DFT results

Ba₁₁Os₄O₂₄ [I4₁/a] was studied in r²SCAN, where its net spin moment with SOC equals 0.07 μB per formula unit. Ni₅Cu₂Sn [I4/mmm] was studied in r²SCAN, where its net spin moment with SOC equals 0.35 μB per formula unit. Ba₃InHf₂O₉ [P3̄m1] was studied in r²SCAN, where its net spin moment with SOC equals 0.99 μB per formula unit. Within r2SCAN+U, Pb₃Mn₅V₂O₁₆ [P3̄m1] is found to have a net spin moment with SOC of 18.99 μB per formula unit. BaSr4Ir [C2/c] was studied in r²SCAN, where its net spin moment with SOC equals 0.21 μB per formula unit. Within r²SCAN, Ca₈AuSn₂ [C2/m] is found to have a net spin moment with SOC of 0.99 μB per formula unit. Sr5In2Sn [I4/mcm] was studied in r²SCAN, where its net spin moment with SOC equals 1.22 μB per formula unit. Within r²SCAN, Ni8ZnSn2 [Immm] is found to have a net spin moment with SOC of 1.76 μB per formula unit. HfNi₁₂Al₃ [P4/mmm] was studied in r²SCAN, where its net spin moment with SOC equals 2.24 μB per formula unit. Within r2SCAN+rVV10, K₂TlCuCl₆ [I4/m] is found to have a net spin moment with SOC of 0.06 μB per formula unit. Nb₆InSb [Pm3̄] was studied in r²SCAN, where its net spin moment with SOC equals 0.18 μB per formula unit. Within r²SCAN, Sc3AuC [Pm-3m] is found to have a net spin moment with SOC of 1.13 μB per formula unit.